Crystal; Space group; System; Functional; Result
Hf2GaC; P63/mmc; element: Ga; r2SCAN, harmonic; "r2SCAN ratio of the top to the bottom of the first phonon gap (1 if gapless) 1.08; E_ZPE (r2SCAN) 46.7 meV per atom; vibrational contribution to the entropy at 298 K using the r²SCAN functional 117.6 J/(mol K); Ga phonon band center from r2SCAN 127 cm^-1; mean force constant of Ga (r2SCAN) 80 N/m; RMS displacement of Ga along one axis at 0 K (r2SCAN) 0.048 Å"
PdScAs; Pnma, No. 62; -; DFT (r2SCAN); "energy above the convex hull 0.0 meV per atom; E_coh 4.88 eV per atom; DOS at E_F 0.03 per eV per atom; unrenormalised electronic heat capacity coefficient 0.21 mJ/(mol K²); ρ 7.33 g/cm^3"